DFT results

GGA-PBEsol gives C1b MnNiSb a current-weighted MFP at room temperature of 17 nm and a current spin polarization (majority spin positive) of 100 %.